Calculated properties

Compound & Symmetry & Case & Theory & Remark & Result \\
\hline
Cr(100)/monolayer GeSe junction & - & - & r2SCAN+rVV10 & the sheet didn't stay whole & unrelaxed interfacial cleavage energy 4.268 J/m^2; interfacial separation d_int 1.504 angstrom; WF of the contact 4.159 eV; vacuum-level shift ΔE_vac upon sheet adsorption -0.342 eV \\
Li8AuIn2 & R-3m, no. 166 & - & DFT (r2SCAN) & - & light transmittance τ_v of a 10 nm layer 52 %; hyperbolic spectral bandwidth Δ(ħω) 0.00 eV; average interband ε₂ between 800 and 2500 nm 38 \\
NiV3S6 & P-1, no. 2 & - & DFT (r2SCAN) & - & Fermi-level density of states 0.42 per eV per atom \\
AuScSnSe3 & Pnma, no. 62 & - & r2SCAN+SOC & - & spin-orbit-induced spin splitting in the valence band 0.00 meV; linear-in-k valence-band spin-splitting parameter 0.00 eV Å; spin splitting of the conduction band 0.00 meV; spin-splitting coefficient α_CB 0.00 eV Å \\
Y2RuGaC & P4/mmm, no. 123 & - & DFT (r2SCAN) & metallic, and in good metals electrons carry most of the heat & bulk modulus divided by modulus of rigidity 1.96; longitudinal wave speed c_L 5.57 km/s; shear wave velocity 3.07 km/s; mean acoustic wave velocity 3.42 km/s; Debye temperature (Θ_D) 382 K; minimum lattice contribution to the thermal conductivity 0.92 W m-1 K-1 \\
T′-La2CuO4 & I4/mmm & - & MS1 & - & D(E) averaged from about 0.2 eV below to about 0.2 eV above E_F 0.104 states/eV per atom \\
Ta4NbW & C2/m & - & DFT (PBEsol) & - & cell volume per atom 17.2 Å³ per atom \\
YScO3 & Pnma & holes & r2SCAN+SOC & - & peak τ-scaled power factor σS²/τ at room temperature 8.0 ×10¹⁰ W/(m K² s); peak τ-scaled power factor σS²/τ at 600 K 22 ×10¹⁰ W/(m K² s); peak τ-scaled power factor σS²/τ at 900 K 30 ×10¹⁰ W/(m K² s) \\
amorphous Ta2O5 & - & C on O's site, mean over sites & hybrid DFT (HSE06) & this method missed its lab check; a learned potential made the glass & vertical charge transition level above the VBM, charge -1 to 0 1.69 eV; energy separation from the vertical -1 → 0 level up to the conduction band edge 3.20 eV; vertical charge transition level above the VBM, charge -1 to -2 4.16 eV; energy separation from the vertical -1 → -2 level up to the conduction band edge 0.73 eV; vertical charge transition level above the VBM, charge -2 to -1 2.05 eV; energy separation from the vertical -2 → -1 level up to the conduction band edge 2.83 eV \\
C5H4NO3PSn & P21/c, no. 14 & - & r2SCAN+rVV10 & - & elastic shear modulus 5.7 GPa; Young's modulus E 13.0 GPa; Poisson's ratio (μ) 0.13; volumetric mass density 2.48 g/cm3; B 4.3 GPa; A^U 18 \\
Au2P3 & C2/m & - & DFT (r2SCAN) & - & interband transition threshold 0.38 eV; solar absorptance of an opaque sample 57 %; light transmittance τ_v of a 10 nm layer 27 %; hyperbolic spectral bandwidth Δ(ħω) 0.00 eV; average interband ε₂ between 800 and 2500 nm 5.1 \\
MoN2 & P-6m2 & at 8 GPa & PBEsol+DMFT & - & largest long-lived d-shell local moment in the paramagnetic state 0.000 μ_B; maximum equal-time d-shell moment 1.659 μ_B \\
gamma-MgH2 & - & - & DFT (r2SCAN) & - & per-atom electron population of the occupied H(1s) states 1.7; band center ε_1s − E_VBM of occupied H states -1.97 eV \\
GeSe & P63mc & (10-10) surface & DFT (r2SCAN) & - & surface formation energy 0.16 J/m^2 \\
Hf4NbN5 & R3m & - & DFT (r2SCAN) & - & K_0 285 GPa \\
CaAuAl & Pnma & (101) surface, ending in CaAu over Ca & DFT (r2SCAN) & - & mean tensile surface stress (τ_11 + τ_22)/2 0.7 N/m \\
wurtzite AlP & P63mc & (11-20) surface, 15.4 Å film & HSE06@PBE & - & VBM depth below vacuum 6.13 eV \\
CuMnO3 & P-1 & - & r2SCAN+U & - & Cu RMS displacement per axis at 0 K 0.040 angstrom; Mn RMS displacement per axis at 0 K 0.034 angstrom; O RMS displacement per axis at 0 K 0.052 angstrom \\
CoPd2Ag & R-3m, no. 166 & - & DFT (r2SCAN) & - & EFG V_zz (Co) -0.46 ×10²¹ V/m²; EFG asymmetry parameter η at the Co site 0.00; Co quadrupolar coupling constant C_Q (absolute value) 4.64 MHz; position of the highest-frequency peak in the cobalt NQR spectrum 0.993 MHz; EFG V_zz (Pd) 5.42 ×10²¹ V/m²; EFG asymmetry parameter η at the Pd site 0.00 \\
LiBO2 & I-42d & B vacancy & r2SCAN with HSE06 band edges & - & 0–0 transition energy for electron capture starting from charge state -2 4.88 eV; relaxation energy for electron capture in charge state -2 1.63 eV; mean phonon energy of the q → q − 1 electron-capture transition with q = -2 102 meV; classical barrier for nonradiative electron capture in the -2 charge state 1.62 eV; emission peak energy for radiative electron capture in charge state -2 3.25 eV; photoluminescence linewidth at room temperature for recombination of a conduction-band electron with the defect in charge state -2 0.98 eV \\
La2O3 & P-3m1 & H migration by the interstitial mechanism, hexagonal, charge +1 & hybrid DFT (HSE06) & - & migration energy for two-dimensional diffusion in the (0 0 1) plane 0.51 eV \\
TaFeAs & Pnma & Sc substituting for Ta, 1 in 8 & DFT (r2SCAN) & - & substitution energy E_sub -1.45 eV \\
DySbI6 & C2, no. 5 & - & r2SCAN+rVV10 & - & electron effective mass 1.20 m₀ \\
10H-ZnS & - & H_{i} center & hybrid DFT (HSE06) & - & E(-1/+1) - E_VBM 2.23 eV; E_CBM - E(-1/+1) 1.15 eV \\